Computed values

the Boltzmann equation for a metal (r2SCAN, scaled by Ziman's formula, with PBEsol's spin-orbit correction) gives Zr2BSb in No. 194 (spin-orbit: if heavy) a phonon-limited resistivity at 77 K from the Ziman formula (r2SCAN, including any spin-orbit correction) of 3.91 uOhm cm. DFT-r2SCAN gives ZrNpSr2O6 in No. 12 a magnitude of the Np spin magnetic moment with spin-orbit coupling of 2.44 μ_B. DFT-r2SCAN gives In in No. 194 an In 5s projected DOS at the Fermi level (states/eV per In atom) of 0.13 and an In 5p projected DOS at the Fermi level (states/eV per In atom) of 0.26. DFT-r2SCAN gives Co3YSi7 in No. 167 an unscreened plasma energy of the conduction electrons of 2.00 eV, a smallest eigenvalue of the unscreened plasma frequency tensor of 1.41 eV, an energy of the lowest-lying plasmon of 19.46 eV, an opaque-surface solar absorptance α_sol of 49 %, a daylight transmission at 10 nm thickness of 18 % and a hyperbolic bandwidth of 0.00 eV. DFT-r2SCAN predicts that VAmSr2O6 in No. 225 has an interband contribution to ε_2 at 3 eV of 0.83 and an interband contribution to ε_2 at 5 eV of 2.6. r2SCAN+rVV10 gives CdC10N2H8I2 in No. 65 an electric field gradient (EFG) V_zz at iodine nuclei of -21.1 ×10²¹ V/m², an asymmetry parameter of the electric field gradient at I of 0.08, a magnitude of C_Q(I) of 352 MHz and a max. NQR freq. (I) of 105 MHz. DFT-r2SCAN predicts that Zn2(HPO3)2·5H2O in No. 2 has an effective mass of electrons of 1.10 m₀. DFT-r2SCAN gives Cr3Co2KS8 in No. 12 a K 3p orbital occupancy per atom of 6.0, a VBM-referenced center of mass of the occupied K 3p partial DOS of -13.93 eV, a Co 3d orbital occupancy per atom of 7.7, a VBM-referenced center of mass of the occupied Co 3d partial DOS of -1.65 eV, a Cr 3d orbital occupancy per atom of 4.8 and a VBM-referenced center of mass of the occupied Cr 3d partial DOS of -2.21 eV. r2SCAN+rVV10 predicts that a SnS(310) slab in No. 198 has an E_surf of 0.44 J/m2. DFT-PBEsol gives PbTi8Ge3 in No. 44 (at p = 7.5 GPa) a softest optical mode frequency at q = 0 (negative if unstable) of 93.04 1/cm. r2SCAN+rVV10 predicts that the (100) surface of Ba2BiInSe5 in Cmc21 (ending in Ba2BiInSe5 over Ba2BiInSe5) has an outward displacement of the outermost Ba atoms relative to the slab centre of -0.18 angstrom, an outward displacement of the outermost Bi atoms relative to the slab centre of -0.27 angstrom and an outward displacement of the outermost In atoms relative to the slab centre of -0.34 angstrom. DFT-r2SCAN gives Nb2Fe3Co in R-3m (remark: doubtful; without LO-TO splitting) a highest Γ-point phonon frequency of 389 1/cm. DFT-HSE06 gives LiScS2 in R-3m a computed E_g of 2.52 eV. r2SCAN+DMFT at 600 K with a fixed double counting, paramagnetic predicts that NiFe3P2 in No. 189 (double counting: fixed, bands: r2scan, kelvin: 600) has a paramagnetic DMFT band gap of 0.0 eV, a max. long-lived local moment m_z (DMFT, PM phase) of 1.00 μ_B and a largest equal-time local moment along one axis in DMFT of 1.95 μ_B. r2SCAN+rVV10 gives Sn3As in Pmm2 an enthalpy of formation of 0.03 eV atom⁻¹. r2SCAN with spin–orbit coupling gives NbAcBa2O6 in No. 148 a valence-band spin-splitting energy of 0.00 meV, a linear-in-k valence-band spin-splitting parameter of 0.00 eV Å, a conduction-band spin splitting of 0.00 meV and a spin-splitting strength α in the conduction band of 0.00 eV Å. DFT-r2SCAN gives PtRuMnV in No. 47 a net spin moment of 0.75 Bohr magnetons per atom. r2SCAN+rVV10 gives Cu3(SeO3)2F2 in C2/m (remark: without LO-TO splitting) a highest Γ-point phonon frequency of 851 1/cm. DFT-r2SCAN predicts that NpMg2Na3S6 in No. 12 has a Np 6d orbital occupancy per atom of 2.6, a Np 5f orbital occupancy per atom of 3.9, a VBM-referenced center of mass of the occupied Np 5f partial DOS of -0.97 eV, a S 3p orbital occupancy per atom of 5.0 and a VBM-referenced center of mass of the occupied S 3p partial DOS of -1.90 eV. DFT-r2SCAN predicts that Ca2VO7As in No. 8 has a wavenumber ν̃ of the most intense IR line of 840 1/cm, an I_IR of the strongest band of 1846 km/mol, an infrared intensity sum of 8513 km/mol and a maximum polar-mode LO frequency ω_LO of 992 1/cm. DFT-PBEsol predicts that HfSe2 in No. 62 has a softest optical mode frequency at q = 0 (negative if unstable) of 34.41 1/cm. r2SCAN+U predicts that Mn2CrP3O12 in No. 15 has an enthalpy of formation of -2.30 eV atom⁻¹. DFT-r2SCAN predicts that BaPd4Si4 in I4/m has a nearest-neighbour bond length d(Pd–Si) of 2.42 angstrom and a nearest-neighbour bond length d(Ba–Pd) of 3.26 angstrom. r2SCAN with HSE06 band edges gives O at the P position in Pt2BaP3 in No. 14 (Wyck. 4e, frac. coords 0.07 0.12 0.57, defect's lowest-energy growth limit) (remark: further charges may be stable) a formation energy E_f of the defect with charge +1 for a Fermi level at the top of the valence band of 2.13 eV.